Calculations on ordered CdSn$_{0.5}$Si$_{0.5}$As$_{2}$ [#39] with PET-OMAD-S (machine-learned potential) yield a transverse speed of sound in a polycrystal of 2.126 km/s and an elastic Debye temperature of 239.3 K.